r2SCAN+rVV10 with HSE06 band edges run on trigonal Ba3MgNb2O9(11-20) on a cubic GaAs(110) substrate finished: valence offset (film less substrate) = -3.56 eV, conduction offset (film less substrate) = -0.61 eV
r2SCAN+rVV10 run on LaHICl (P63mc), evaluated at temperature T = 300 K finished: lattice thermal conductivity within one 100 nm grain (a) = 5.3 W/(m K), lattice thermal conductivity within one 100 nm grain (b) = 5.3 W/(m K), lattice thermal conductivity within one 100 nm grain (c) = 0.53 W/(m K)